Computed values

- orthorhombic CaMg₅Ga₂ (Immm, no. 71): r2SCAN meta-GGA unit cell volume (16 atoms) 365.9 Å³
- Hg2Zn2S3Te (Cm): Stillinger-Weber (force field) unit cell volume 392.3 Å³, number of atoms in the cell 16, volume per atom 24.52 Å³
- monoclinic Cu₂CdSiTe₂S₂ (C2, no. 5): HSE06 hybrid DFT unit cell volume (16 atoms) 376.5 Å³
- alpha-quartz SiO₂ (P3₂21, no. 154): DFT (PBEsol) cell volume (Z = 3) 116.1 Å³, volume per atom 12.90 Å³